Calculated properties

[MACE-MPA-0 (machine-learned potential)] C1 Ga1 Ta1 Ti1 (P-3m1, no. 164): shear modulus (Hill average) = 105.9 GPa, Young's modulus (Hill average) = 263.0 GPa, elastic constant C11 = 303.2 GPa, elastic constant C12 = 103.9 GPa, elastic constant C13 = 104.7 GPa, elastic constant C33 = 291.8 GPa
[r2SCAN+rVV10] GaCr2Te4 (Fd-3m): volume = 27.0 Å³ per atom
[PBEsol] cubic scandium dodecaboride, at a pressure of 1.5 GPa: density of states within about 0.4 eV of the Fermi level = 0.080 states/eV per atom
[r2SCAN+rVV10 shifted to the HSE06 gap] Cs3 Pm1 Pr2 S6 (C2/m, no. 12): refractive index at long wavelengths = 2.18, electronic permittivity = 4.74, refractive index at 589 nm = 2.29, birefringence at long wavelengths = 0.078, birefringence at 589 nm = 0.100, Abbe number = 13
[r2SCAN+U] clinopyroxene CaMnGe2O6: energy of formation = -2.33 eV per atom
[r2SCAN] Sr2Au3Al4Sb (P-4m2): nearest neighbours (Au–Al) = 2.51 Å, nearest neighbours (Al–Sb) = 2.75 Å, nearest neighbours (Sr–Al) = 3.42 Å
[r2SCAN] Ca3 Ge2 In3 Ni1 (P-62m, no. 189): colour CIELAB (L*) = 81, colour CIELAB (a*) = -1, colour CIELAB (b*) = 8, colour CIELAB (C*) = 8
[HSE06] F10 Ir1 Rb4 (I4/m, no. 87): computed gap of one spin = 4.80 eV
[r2SCAN] Fe6 Ni1 Pt12 (R-3, no. 148): field gradient Vzz (Fe) = -0.78 ×10²¹ V/m², field gradient's asymmetry (Fe) = 0.95, field gradient's asymmetry (Ni) = 0.00
[r2SCAN+rVV10 with HSE06 band edges] monoclinic SiAs (C2/m), Ge on As's site, site 4i at 0.33 0 0.33, in the growth that favours it most: formation energy with Fermi level at valence band top (charge +1) = 1.30 eV, formation energy with Fermi level at valence band top (charge 0) = 1.12 eV, formation energy with Fermi level at valence band top (charge -1) = 1.40 eV
[r2SCAN with spin–orbit coupling] Ni1 Pt2 Se6 (C2/m, no. 12), valence-band holes (remark: The undoped crystal's own electrons and holes change the coefficient by 10 μV/K or more up to 10²⁰ per cm³ at 300 K, up to 10²⁰ at 600 K and up to 10²¹ at 900 K, and the second set's often at heavier doping and lower temperature too. Those values, of which some even have their sign reversed, hang on the overlap, and on giving electrons and holes the same relaxation time. r2SCAN can close a real gap. HSE06 gives these bands a gap of 0.11 eV): Seebeck coefficient at 300 K (doping 1e+18 per cm³) = -63 μV/K, Seebeck coefficient at 300 K (doping 1e+19 per cm³) = -60 μV/K, Seebeck coefficient at 300 K (doping 1e+20 per cm³) = -30 μV/K, Seebeck coefficient at 300 K (doping 1e+21 per cm³) = 27 μV/K
[r2SCAN+rVV10] Cd1 Cl8 Mg3 (R-3m, no. 166): nearest neighbours (Mg–Cl) = 2.51 Å, nearest neighbours (Cd–Cl) = 2.61 Å
[MACE-MPA-0+D3(BJ) (machine-learned potential)] Au4 In4 Se7 Te1 (Pm, no. 6): energy of formation = -0.30 eV per atom
[HSE06] As1 Ga1 Ni2 (P21/c, no. 14): computed band gap = 0.00 eV
[LDA] Mn3Pt2Ni5 (Pmmm), (110) surface, 4.2 Å film: density of states within about 0.2 eV of the Fermi level = 1.288 states/eV per atom, spin polarisation near the Fermi level = -33.82 %, largest spin moment on one atom = 3.871 μB
[r2SCAN+rVV10] TlBiCdSe3 (P21/m): electrons per atom (filled shells, Tl 6s) = 1.9, band centre from the valence band top (filled shells, Tl 6s) = -4.33 eV, electrons per atom (filled shells, Tl 6p) = 1.0, electrons per atom (filled shells, Bi 6s) = 2.0, band centre from the valence band top (filled shells, Bi 6s) = -10.08 eV, electrons per atom (filled shells, Bi 6p) = 2.3
[r2SCAN] Al4 Gd4 O11 (Pm, no. 6): rms displacement at 298 K (Gd, a) = 0.065 Å, rms displacement at 298 K (Gd, b) = 0.062 Å, rms displacement at 298 K (Gd, c) = 0.067 Å, rms displacement at 298 K (Al, a) = 0.056 Å, rms displacement at 298 K (Al, b) = 0.061 Å, rms displacement at 298 K (Al, c) = 0.057 Å
[r2SCAN+rVV10] Ce1 Pa1 Rb2 Te4 (P2/m, no. 10): electrons per atom (filled shells, Pa 5f) = 1.9, band centre from the Fermi level (filled shells, Pa 5f) = -0.69 eV, electrons per atom (filled shells, Te 5s) = 1.7, band centre from the Fermi level (filled shells, Te 5s) = -11.50 eV, electrons per atom (filled shells, Te 5p) = 4.7, band centre from the Fermi level (filled shells, Te 5p) = -3.17 eV
[r2SCAN] SrGa2Sb2O7 (R32): nearest neighbours (Ga–O) = 1.80 Å, nearest neighbours (Sb–O) = 1.97 Å, nearest neighbours (Sr–O) = 2.58 Å
[r2SCAN] Cu6 Sn1 Y12 (Im-3, no. 204): absorption of a small sphere in water (400 to 700 nm) = 22 μm²/μm³, absorption of a small sphere in water (700 to 1350 nm) = 5.9 μm²/μm³
[r2SCAN] N4 Y1 Zr5 (C2/m, no. 12): volume = 15.1 Å³ per atom
[SevenNet-l3i5+D3(BJ) (machine-learned potential)] Sr4BaS5 (I4/mmm): lowest optical phonon at the zone centre (negative if imaginary) = 41.44 cm⁻¹
[r2SCAN+rVV10] Bi3PS3 (P21/m), (001) surface, ending in S over Bi2P: outer atoms move out from slab middle (S) = 0.01 Å
[r2SCAN+U] Fe1 Li1 Mn1 O4 (Imma, no. 74): net moment = 0.29 μB per atom